Simulation summary

Q: What does r²SCAN give for Ti₂Pt₂CuPdAu₂ in P4̄m2 (1 + 1 superlattice)?
A: The density ρ is 14.30 g cm⁻³, the mean nearest-neighbour (NN) spacing is 2.753 Å, the lattice constant a is 3.931 Å, the lattice parameter c is 7.889 Å, the mean bond length at the Pd site for 12-fold coordination is 2.785 Å and the mean bond length at the Cu site for 12-fold coordination is 2.781 Å.

Q: What does GGA-PBEsol give for Ta2NbSbO10 in Pm (+3% biaxial strain in the (010) plane)?
A: The lattice constant a is 5.425 Å, the b-axis lattice constant is 3.555 Å, the lattice parameter c is 12.81 Å, the density ρ is 4.951 g cm⁻³, the mean nearest-neighbour (NN) spacing is 1.880 Å and the minimum first-shell distance around Nb is 1.807 Å.

Task: estimate the r²SCAN+U result for Ba₂Ag₂VF₁₂ in P1̄.
Answer: largest local moment 0.73 μB, saturation magnetisation μ_0M_s 0.00 T and energy gain of the FM state over the most stable alternative spin configuration -28 meV per magnetic atom

Q: What does r²SCAN+rVV10 with HSE06 band edges give for SnB₂O₃F₂ in P31m?
A: The p-type doping limit above the VBM is 1.07 eV and the n-type doping limit below the CBM is 2.30 eV.

Task: estimate the r²SCAN+rVV10 result for Cs₂Ag₂SrBr₆ in C2/m.
Answer: cesium 5p occupation number per atom 6.0, cesium 5p band centre (filled states only, valence band top at zero) -7.26 eV, silver 4d occupation number per atom 9.9, silver 4d band centre (filled states only, valence band top at zero) -2.35 eV, bromine 4p occupation number per atom 5.7 and bromine 4p band centre (filled states only, valence band top at zero) -1.75 eV

Q: What does GGA-PBEsol give for TiNbVW in F4̄3m (at 3 GPa)?
A: The lowest ω_opt(Γ) (< 0 if imaginary) is 171.9 cm-1.

Task: estimate the HSE12s result for MgHfPtZn in F4̄3m (+1.5% biaxial strain in the (001) plane, other dimensions held).
Answer: lowest ω_opt(Γ) (< 0 if imaginary) 81.95 cm-1

Q: What does TM give for TiAgB in Cmcm (-2.4% biaxial strain in the (100) plane)?
A: The volume per atom is 12.1 Å³/atom.

Q: What does r²SCAN give for La₂RhP in Amm2?
A: The minimum Rh–P interatomic distance is 2.87 Å and the minimum La–Rh interatomic distance is 3.02 Å.

Task: estimate the r²SCAN+rVV10 result for CsZn2PuBr8 in R-3.
Answer: abs(m_spin) on Pu (SOC) 4.65 μB and total spin mag. moment incl. SO coupling 4.86 μB per formula unit

Q: What does MACE-MPA-0 (machine-learned potential) give for Ni₄In₇Sn in P4̄3m?
A: The bulk modulus K is 71 GPa.

Q: What does r²SCAN+rVV10 give for W3MoTe6Se2 in P-6m2 (at 600 K)?
A: The a-axis κph within one 100 nm crystallite is 9.1 W m-1 K-1, the intragrain lattice thermal conductivity along b for a grain size of 100 nm is 9.1 W m-1 K-1 and the κL ∥ c (within one 100 nm grain) is 0.24 W m-1 K-1.